Simulation summary

Q: What does DFT-HSE06 give for a H interstitial in Hf33.33O66.67 glass (mean across sites) (remark: this method missed its lab check; a learned potential made the glass)?
A: The Et − EV, vertical transition -1 → 0 is 0.24 eV and the E_CBM − ε_vert(-1→0) is 5.39 eV.

Task: estimate the DFT-HSE06 result for a B-on-Al substitution in Al25Hf12.5O62.5 glass (mean across sites) (remark: this method missed its lab check; a learned potential made the glass; only 1 of 6 sites gave a value).
Answer: Et − EV, vertical transition -1 → 0 3.07 eV and E_CBM − ε_vert(-1→0) 2.67 eV

Task: estimate the DFT-HSE06 result for Si on Ta's site in amorphous Ta2O5 (mean over sites) (remark: this method missed its lab check; a learned potential made the glass; only 1 of 6 sites gave a value).
Answer: Et − EV, vertical transition -1 → 0 0.04 eV and E_CBM − ε_vert(-1→0) 4.85 eV